compound & space group & case & method & out-of-plane strain ε$_⊥$ for the (001) orientation [%] \\
\hline
Al$_3$P$_2$Sb & I$\bar{4}$m2 & +0.8% (001) biaxial strain & DFT (PBEsol) & -0.863 \\